Simulation summary

When Se-site N in CuAlTeSe [Cc, No. 9] is calculated with hybrid DFT (HSE06), the transition level ε(0/-) measured from the VBM is 0.07 eV and the transition level ε(0/-) measured down from the CBM is 2.09 eV. When a SiH/BiTeI heterobilayer is calculated with r²SCAN+rVV10, the interlayer binding energy is 7.30 meV/Å^2, the interlayer distance d is 2.90 Å and the interface dipole energy is 0.00174 eV. When LaPdCuZn [R3m, No. 160] (-3.6% (112̄0) biaxial strain, out-of-plane dimension fixed) is calculated with hybrid DFT (HSE06), the theoretical electronic band gap is 0.00 eV. We ran DFT (r2SCAN) on La₆RuRhIr₂ [R3, No. 146] and found that its mean Bader charge on lanthanum atoms is 1.19 e, its mean Bader charge on ruthenium atoms is -1.69 e, its mean Bader charge on rhodium atoms is -1.63 e and its mean Bader charge on iridium atoms is -1.90 e. When Ba₂NF (101̄4) with a Sb₂S₃ (100) overlayer is calculated with r²SCAN+rVV10, the ideal work of separation is 0.75 J m-2, the minimum interfacial distance is 1.96 Å and the interface dipole potential is 1.89 eV. We ran r²SCAN-L on MgZnIn [P6̄2m, No. 189] and found that its V/N is 20.2 Å3/atom. We ran DFT (r2SCAN) on TcSi₂₃O₄₄(BO₃) [P1, No. 1] and found that its bulk modulus is 37 GPa. When TlSe-type InGaTe₂ is calculated with r²SCAN+rVV10, the theoretical electronic band gap is 0.00 eV. When ScZrIrPd [F4̄3m, No. 216] is calculated with DFT (r2SCAN), the reflectance at a wavelength of 450 nm is 30 %, the reflectance at a wavelength of 550 nm is 41 %, the reflectance at a wavelength of 633 nm is 57 % and the reflectance at a wavelength of 650 nm is 58 %. When YScAg₄ [Cmmm, No. 65] is calculated with DFT (r2SCAN), the interband imaginary permittivity ε″ at 3 eV is 8.8 and the interband imaginary permittivity ε″ at 5 eV is 6.2. When a NdCd (100) contact on GeS (001) is calculated with r²SCAN+rVV10 with HSE06 band edges (remark: this method failed a lab check: a barrier's change between two metals on one substrate; 4f levels left out), the electron injection barrier is 0.64 eV and the hole injection barrier is 1.05 eV. We ran DFT (r2SCAN) on HoNi₂Si₂ [I4/mmm, No. 139] and found that its worst-axis ρ0λ is 11.7 ×10⁻¹⁶ Ω m². When Ca₂MgFeSi₄O₁₂ [C2, No. 5] is calculated with r²SCAN+U and HSE06, the wavenumber of the most intense infrared band is 861 cm-1, the intensity of the strongest IR band is 2146 km/mol, the total infrared intensity is 14099 km/mol and the ωLO,max is 1136 cm-1. We ran DFT (r2SCAN) on HfB₂O₅ [P2₁/c, No. 14] and found that its wavenumber of the most intense infrared band is 1121 cm-1, its intensity of the strongest IR band is 1193 km/mol, its total infrared intensity is 8304 km/mol and its ωLO,max is 1314 cm-1. We ran HSE06+D3 on a 2D sheet of HfTiS₄ [C2/m, No. 12] (2 ML) and found that its avg. NN distance rNN is 2.443 Å, its distance between the outermost atomic planes is 8.881 Å and its average interlayer spacing is 6.005 Å. We ran hybrid DFT (HSE06) on NaLiPo [Pnma, No. 62] and found that its theoretical electronic band gap is 1.95 eV. We ran DFT (r2SCAN) on Ba₃CuPtO₆ [C2/c, No. 15] and found that its effective hole mass mh parallel to [101] is 1.7 mₑ, its effective hole mass 18° away from the [101̄] direction is 12 mₑ and its hole effective mass along [010] is 18 mₑ. When Ni3Cu [Pmmm] is calculated with DFT (r2SCAN), the saturation magnetization is 0.52 T and the spin polarization of the density of states at the Fermi level is -71 %. When AlO(OH) [Pmn2₁, No. 31] is calculated with DFT (r2SCAN), the m*h,∥c is 0.93 mₑ, the hole effective mass along the a axis is 4.9 mₑ and the hole effective mass along [010] is 12 mₑ. We ran DFT (r2SCAN) on Hf₂TiIr₂In₃ [Amm2, No. 38] and found that its DOS(EF) (with SOC) is 0.26 per eV per atom. We ran r²SCAN+rVV10 with HSE06 band edges on interstitial Se in CdZnSe₂ [Pmn2₁, No. 31] (under the most favorable growth conditions for the defect) and found that its E_f(q = +2, EF = E_VBM) is 1.39 eV, its E_f(q = +1, EF = E_VBM) is 1.14 eV, its E_f(q = 0, EF = E_VBM) is 1.39 eV, its E_f(q = -1, EF = E_VBM) is 4.10 eV and its E_f(q = -2, EF = E_VBM) is 5.75 eV. When Al₈Si [I4/mmm, No. 139] is calculated with DFT (r2SCAN), the G is 37 GPa and the elastic modulus is 99 GPa. We ran EAM (force field) on FePd₂Cu [P4/mmm, No. 123] (-0.75% uniaxial strain parallel to [001]) (remark: without LO-TO splitting) and found that its ω_max(Γ) is 246 cm-1. We ran r²SCAN+rVV10 on Eu₂GeSe₄ [P2₁/m, No. 11] and found that its n-type DOS effective mass is 0.87 mₑ, its 300 K effective density of conduction-band states NC is 2e+19 cm⁻³, its gap to the next-higher conduction band in the same spin channel is 0.00 eV, its separation between the spin-up and spin-down conduction band minima is 0.04 eV, its valence band DOS mass is 14 mₑ and its effective DOS Nv (T = 300 K) is 1.3e+21 cm⁻³.